First-principles data

VTc [Pm-3m] was studied in r²SCAN, where its net magnetic moment equals 0.00 μB/formula unit. θ-CuGa$_{2}$ was studied in r²SCAN, where its magnetic moment per formula unit equals 0.00 μB. Within AM05+SOC, CoPt [Pmma] (remark: not the ground state) is found to have a net magnetic moment of 0.00 μB/formula unit. BaHfO$_{8}$P$_{2}$ [C2/m] was studied in HSE06, where its total magnetization equals 0.00 μB per formula unit. Within r2SCAN+rVV10, Cl$_{14}$HfK [P1] is found to have a magnetic moment per formula unit of 1.00 μB. Within AM05, CrSb$_{2}$Ti [P-3m1] (remark: another spin order may be lower) is found to have a net moment m per formula unit of 2.04 Bohr magnetons. Within HISS, Co$_{2}$Cu$_{3}$Pt$_{2}$ [C2/m] (remark: another spin order may be lower) is found to have a net moment m per formula unit of 5.20 Bohr magnetons. PdSi$_{3}$Th$_{2}$ [Fmmm] was studied in r2SCAN+rVV10, where its magnetic moment equals 0.00 μB/formula unit. Ge$_{4}$Ni$_{4}$Pr$_{3}$ [Immm] was studied in r²SCAN (remark: 4f moments left out), where its net magnetic moment equals 0.00 μB per formula unit. As$_{26}$Ga$_{27}$Sb [F-43m] was studied in r²SCAN, where its magnetic moment equals 0.00 μB/formula unit. Within r²SCAN, ScTc$_{4}$Zr [P6$_{3}$mc] is found to have a net magnetic moment of 0.00 μB per formula unit. LiLa12Sn2VO24 [R3] was studied in r²SCAN, where its magnetic moment per formula unit equals 0.00 μB.